DFT (PBE) run on cubic LaScO3 finished: unit cell volume (Z = 1) = 67.45 Å³